DFT results

When Nb2Mn3Sn (P63/mmc) is calculated with r2SCAN, the E_hull is 38 meV per atom, the cohesive energy Ec is 4.38 eV/atom, the DOS(EF) is 0.69 per eV per atom, the unrenormalized Sommerfeld coefficient γ0 is 9.72 mJ/(mol K²), the theoretical density is 8.01 g cm⁻³ and the SOC-corrected formation energy is -0.081 eV/atom.
When La8IrPd2 (C2/m) is calculated with r2SCAN, the E_hull is 35 meV per atom, the cohesive energy Ec is 4.73 eV/atom, the DOS(EF) is 0.90 per eV per atom, the unrenormalized Sommerfeld coefficient γ0 is 23.4 mJ/(mol K²), the theoretical density is 6.96 g cm⁻³ and the SOC-corrected formation energy is -0.475 eV/atom.
When MnPd3 (Fm-3m) is calculated with r2SCAN, the E_hull is 70 meV per atom, the cohesive energy Ec is 4.18 eV/atom, the DOS(EF) is 0.29 per eV per atom, the unrenormalized Sommerfeld coefficient γ0 is 2.68 mJ/(mol K²) and the theoretical density is 10.3 g cm⁻³.
When NbFeSi (Pnma) is calculated with r2SCAN, the E_hull is 0.0 meV per atom, the cohesive energy Ec is 5.82 eV/atom, the DOS(EF) is 0.59 per eV per atom, the unrenormalized Sommerfeld coefficient γ0 is 4.17 mJ/(mol K²) and the theoretical density is 7.06 g cm⁻³.
When YMgCo4 (F-43m) is calculated with r2SCAN, the E_hull is 24 meV per atom, the cohesive energy Ec is 4.19 eV/atom, the DOS(EF) is 1.08 per eV per atom, the unrenormalized Sommerfeld coefficient γ0 is 15.18 mJ/(mol K²) and the theoretical density is 6.70 g cm⁻³.
When Zr6Fe2Al (Immm) is calculated with r2SCAN, the E_hull is 136 meV per atom, the cohesive energy Ec is 5.30 eV/atom, the DOS(EF) is 1.01 per eV per atom, the unrenormalized Sommerfeld coefficient γ0 is 21.42 mJ/(mol K²) and the theoretical density is 6.31 g cm⁻³.
When Fe2MnSb (Fm-3m) is calculated with r2SCAN, the E_hull is 282 meV per atom, the cohesive energy Ec is 3.61 eV/atom, the DOS(EF) is 0.67 per eV per atom, the unrenormalized Sommerfeld coefficient γ0 is 6.32 mJ/(mol K²), the theoretical density is 8.59 g cm⁻³ and the SOC-corrected formation energy is 0.168 eV/atom.
We ran r2SCAN on RuPdP (F-43m) and found that its E_hull is 61 meV per atom, its cohesive energy Ec is 5.12 eV/atom, its DOS(EF) is 0.37 per eV per atom, its unrenormalized Sommerfeld coefficient γ0 is 2.64 mJ/(mol K²) and its theoretical density is 9.23 g cm⁻³.
When Ba2Zn4SnGe3 (P-4m2) is calculated with r2SCAN, the E_hull is 10 meV per atom, the cohesive energy Ec is 2.93 eV/atom, the DOS(EF) is 0.18 per eV per atom, the unrenormalized Sommerfeld coefficient γ0 is 4.3 mJ/(mol K²), the theoretical density is 6.44 g cm⁻³ and the SOC-corrected formation energy is -0.442 eV/atom.
We ran r2SCAN on PtCuAl2 (Fm-3m) and found that its E_hull is 75 meV per atom, its cohesive energy Ec is 4.88 eV/atom, its DOS(EF) is 0.21 per eV per atom, its unrenormalized Sommerfeld coefficient γ0 is 1.96 mJ/(mol K²), its theoretical density is 9.49 g cm⁻³ and its SOC-corrected formation energy is -0.681 eV/atom.
When Ta2NbSb (P42/mmc) is calculated with r2SCAN, the E_hull is 1 meV per atom, the cohesive energy Ec is 6.45 eV/atom, the DOS(EF) is 0.31 per eV per atom, the unrenormalized Sommerfeld coefficient γ0 is 2.92 mJ/(mol K²), the theoretical density is 13.06 g cm⁻³ and the SOC-corrected formation energy is -0.233 eV/atom.
We ran r2SCAN on YHfPd2 (P4/mmm) and found that its E_hull is 51 meV per atom, its cohesive energy Ec is 5.42 eV/atom, its DOS(EF) is 0.82 per eV per atom, its unrenormalized Sommerfeld coefficient γ0 is 7.72 mJ/(mol K²), its theoretical density is 9.99 g cm⁻³ and its SOC-corrected formation energy is -0.752 eV/atom.
We ran r2SCAN on La3Ni2Ag4 (C2/m) and found that its E_hull is 70 meV per atom, its cohesive energy Ec is 3.84 eV/atom, its DOS(EF) is 0.64 per eV per atom, its unrenormalized Sommerfeld coefficient γ0 is 13.68 mJ/(mol K²) and its theoretical density is 7.82 g cm⁻³.
We ran r2SCAN on Sr2Mg2Pt (C2/c) and found that its E_hull is 91 meV per atom, its cohesive energy Ec is 2.97 eV/atom, its DOS(EF) is 0.62 per eV per atom, its unrenormalized Sommerfeld coefficient γ0 is 7.30 mJ/(mol K²), its theoretical density is 4.71 g cm⁻³ and its SOC-corrected formation energy is -0.413 eV/atom.
When MnNiCuZn (F-43m) is calculated with r2SCAN, the E_hull is 51 meV per atom, the cohesive energy Ec is 3.46 eV/atom, the DOS(EF) is 0.49 per eV per atom, the unrenormalized Sommerfeld coefficient γ0 is 4.60 mJ/(mol K²) and the theoretical density is 8.19 g cm⁻³.
When NbO2 (P-1) is calculated with r2SCAN, the E_hull is 89 meV per atom, the cohesive energy Ec is 6.74 eV/atom, the DOS(EF) is 0.23 per eV per atom, the unrenormalized Sommerfeld coefficient γ0 is 1.65 mJ/(mol K²) and the theoretical density is 5.42 g cm⁻³. Measurements on NbO2 (I41/a) find a density of 5.9 g/cm³ (X-ray). Measurements on NbO2 (tetragonal, I41/a) find a cohesive energy of 6.9272 eV per atom (0 K).
When In6Ge2IrO8 (Fm-3m) is calculated with r2SCAN, the E_hull is 86 meV per atom, the cohesive energy Ec is 4.48 eV/atom, the DOS(EF) is 0.13 per eV per atom, the unrenormalized Sommerfeld coefficient γ0 is 5.3 mJ/(mol K²), the theoretical density is 7.39 g cm⁻³ and the SOC-corrected formation energy is -1.421 eV/atom.
When Ca7Sn6 (Pnma) is calculated with r2SCAN, the E_hull is 11 meV per atom, the cohesive energy Ec is 3.37 eV/atom, the DOS(EF) is 0.50 per eV per atom, the unrenormalized Sommerfeld coefficient γ0 is 15.2 mJ/(mol K²), the theoretical density is 4.14 g cm⁻³ and the SOC-corrected formation energy is -0.745 eV/atom.
When MoCr3N (Pm-3m) is calculated with r2SCAN, the E_hull is 319 meV per atom, the cohesive energy Ec is 4.20 eV/atom, the DOS(EF) is 0.48 per eV per atom, the unrenormalized Sommerfeld coefficient γ0 is 5.70 mJ/(mol K²) and the theoretical density is 7.61 g cm⁻³.
When MoMnNi2 (I4/mmm) is calculated with r2SCAN, the E_hull is 154 meV per atom, the cohesive energy Ec is 4.56 eV/atom, the DOS(EF) is 0.94 per eV per atom, the unrenormalized Sommerfeld coefficient γ0 is 8.84 mJ/(mol K²) and the theoretical density is 9.09 g cm⁻³.
We ran r2SCAN on TaRhPtCu (I-4m2) and found that its E_hull is 0.0 meV per atom, its cohesive energy Ec is 6.34 eV/atom, its DOS(EF) is 0.37 per eV per atom, its unrenormalized Sommerfeld coefficient γ0 is 3.52 mJ/(mol K²), its theoretical density is 15.61 g cm⁻³ and its SOC-corrected formation energy is -0.601 eV/atom.
When WPd2Cu (R3m) is calculated with r2SCAN, the E_hull is 132 meV per atom, the cohesive energy Ec is 4.98 eV/atom, the DOS(EF) is 0.80 per eV per atom, the unrenormalized Sommerfeld coefficient γ0 is 7.48 mJ/(mol K²), the theoretical density is 13.26 g cm⁻³ and the SOC-corrected formation energy is 0.044 eV/atom.
When Rh4Zn3In (R-3m) is calculated with r2SCAN, the E_hull is 6 meV per atom, the cohesive energy Ec is 4.04 eV/atom, the DOS(EF) is 0.39 per eV per atom, the unrenormalized Sommerfeld coefficient γ0 is 7.36 mJ/(mol K²) and the theoretical density is 10.63 g cm⁻³.
We ran r2SCAN on BaMg2Zn6 (Immm) and found that its E_hull is 84 meV per atom, its cohesive energy Ec is 1.72 eV/atom, its DOS(EF) is 0.42 per eV per atom, its unrenormalized Sommerfeld coefficient γ0 is 8.91 mJ/(mol K²) and its theoretical density is 5.00 g cm⁻³.
We ran r2SCAN on Hf2CoRh (P4/mmm) and found that its E_hull is 38 meV per atom, its cohesive energy Ec is 6.36 eV/atom, its DOS(EF) is 0.54 per eV per atom, its unrenormalized Sommerfeld coefficient γ0 is 5.12 mJ/(mol K²), its theoretical density is 12.9 g cm⁻³ and its SOC-corrected formation energy is -0.650 eV/atom.
We ran r2SCAN on Hf4NbC5 (R-3m) and found that its E_hull is 7 meV per atom, its cohesive energy Ec is 8.00 eV/atom, its DOS(EF) is 0.21 per eV per atom, its unrenormalized Sommerfeld coefficient γ0 is 5.0 mJ/(mol K²), its theoretical density is 11.78 g cm⁻³ and its SOC-corrected formation energy is -1.005 eV/atom.
When Pd9Sn2Te (P4/mmm) is calculated with r2SCAN, the E_hull is 41 meV per atom, the cohesive energy Ec is 4.19 eV/atom, the DOS(EF) is 0.39 per eV per atom, the unrenormalized Sommerfeld coefficient γ0 is 11.2 mJ/(mol K²), the theoretical density is 11.24 g cm⁻³ and the SOC-corrected formation energy is -0.377 eV/atom.
When Ba2Ir4Sn3Sb (P-4m2) is calculated with r2SCAN, the E_hull is 59 meV per atom, the cohesive energy Ec is 5.00 eV/atom, the DOS(EF) is 0.54 per eV per atom, the unrenormalized Sommerfeld coefficient γ0 is 12.6 mJ/(mol K²), the theoretical density is 10.87 g cm⁻³ and the SOC-corrected formation energy is -0.489 eV/atom.
We ran r2SCAN+rVV10 on Sc5Se8 (C2/m) and found that its E_hull is 78 meV per atom, its cohesive energy Ec is 5.11 eV/atom, its DOS(EF) is 0.36 per eV per atom, its unrenormalized Sommerfeld coefficient γ0 is 10.9 mJ/(mol K²) and its theoretical density is 4.47 g cm⁻³.
We ran r2SCAN on La2Ru2B2C (C2/m) and found that its E_hull is 52 meV per atom, its cohesive energy Ec is 6.24 eV/atom, its DOS(EF) is 0.45 per eV per atom, its unrenormalized Sommerfeld coefficient γ0 is 7.49 mJ/(mol K²) and its theoretical density is 7.21 g cm⁻³.
We ran r2SCAN on Ti4RhIr2 (R-3m) and found that its E_hull is 39 meV per atom, its cohesive energy Ec is 6.30 eV/atom, its DOS(EF) is 0.54 per eV per atom, its unrenormalized Sommerfeld coefficient γ0 is 8.96 mJ/(mol K²), its theoretical density is 9.94 g cm⁻³ and its SOC-corrected formation energy is -0.808 eV/atom.
When Ta2Co (I4/mcm) is calculated with r2SCAN, the E_hull is 0.0 meV per atom, the cohesive energy Ec is 7.06 eV/atom, the DOS(EF) is 0.80 per eV per atom, the unrenormalized Sommerfeld coefficient γ0 is 5.64 mJ/(mol K²), the theoretical density is 15.23 g cm⁻³ and the SOC-corrected formation energy is -0.194 eV/atom.